First-principles data

| formula | symmetry | theory | remark | result |
|---|---|---|---|---|
| LaY15Mo16O48 | #8 | r2SCAN+U | - | total magnetic moment per formula unit 0.00 μB |
| pyrite-type CdSe2 | - | r²SCAN | - | total magnetic moment 0.00 μB per formula unit |
| TmMg7 | #139 | r²SCAN | 4f moments left out | magnetic moment per formula unit 0.00 μB |
| Fe14GaGe | Cmmm | r²SCAN | - | total magnetic moment 36.3 μB per formula unit |
| Mn2Ni3Ge | #194 | LDA | other calculations of this phase find no net moment | total magnetic moment 8.15 μB/formula unit |
| RbCuBrCl2 | #140 | r2SCAN+rVV10 | - | total spin moment 0.00 μB per formula unit |
| ZnInGaS4 | I-4 | r2SCAN+rVV10 | - | net moment per formula unit 0.00 μB |
| CoNi3Au3In3 | #156 | PBEsol | - | net moment per formula unit 0.22 μB |